Simulation summary

Crystal, Space group, Case, Functional, Remark, Result
Rb2TiI2Cl4, No. 139, -, r²SCAN+rVV10, -, ΔE_hull 18 meV/atom; E_coh per atom 3.50 eV/atom; calculated density 3.59 g/cm³; formation energy E_f calculated with spin–orbit coupling (SOC) -1.858 eV/atom
Pb2In2O5, No. 123, -, hybrid DFT (HSE06), doubtful: two programs disagree under PBEsol, length of lattice vector c 8.178 Å
CaMgAu2Zn2, No. 164, -, DFT (r2SCAN), -, electronic density of states N(E_F) with SO coupling 0.37 per eV per atom
C14H26Cl4Hg2N2O4P2S2, No. 2, -, r²SCAN+rVV10, -, ΔE_hull 142 meV/atom; E_coh per atom 4.15 eV/atom; calculated density 2.48 g/cm³; formation energy E_f calculated with spin–orbit coupling (SOC) -0.404 eV/atom
K3BaCu7S6, No. 12, -, DFT (r2SCAN), -, m_e* along a 0.30 m₀; conduction-band effective mass along b 0.30 m₀; out-of-plane (⊥ ab) electron effective mass m* 5.7 m₀
MgTeMoO6, No. 18, "+3% (001) biaxial strain, out-of-plane dimension fixed", r²SCAN+rVV10, -, mean nearest-neighbour (NN) spacing 1.853 Å; shortest Mo–neighbor distance in the first coordination shell 1.711 Å; longest Mo bond length in the first coordination shell 1.882 Å
AlSeI, No. 29, -, r²SCAN+rVV10, -, V/N 32.4 Å^3/atom
SrMgZnF6, No. 163, -, DFT (r2SCAN), -, K_0 74 GPa
NaTi5Se8, No. 12, -, DFT (r2SCAN), -, resistivity–mean free path product along the worst axis 215 ×10⁻¹⁶ Ω m²; degree of spin polarization of the current -16 %
Hf2AlN MAX phase, -, -, DFT (r2SCAN), -, K_0 166 GPa
CaNi2F6, No. 162, -, r²SCAN+U, -, B/G 2.54; longitudinal sound velocity 5.82 km s⁻¹; transverse sound velocity 2.96 km s⁻¹; average elastic wave velocity v_m 3.31 km s⁻¹; Debye temperature 423 K; minimum lattice thermal conductivity 1.2 W m-1 K-1
NaGeAsSe3, No. 11, -, r²SCAN+rVV10 shifted to the HSE06 gap, -, "calculated absorption onset energy minus bandgap 0.21 eV; E_onset (direct absorption, α = 10/μm) 1.76 eV; α at 589 nm (direct transitions only) 19 per μm; η_max of an ideal 0.5 μm thick solar cell (direct transitions only) 26.4 %"